MgLaCu2 [Fm-3m], +2.4% biaxial strain in the (111) plane | DFT (LDA) (remark: doubtful) | strain energy: 2.484 meV/atom